DFT results

trigonal SnNb2CCl2 (P-3m1, No. 164) by r2SCAN+rVV10 -> unit cell volume (Z = 2) 229.9 Å³, volume per atom 19.16 Å³